DFT results

We ran GAM on Sr6Ca6SnSi5 [P-6] and found that its mixing enthalpy with respect to P-62m SrCaSn and P-62m SrCaSi is 7.689 meV/atom.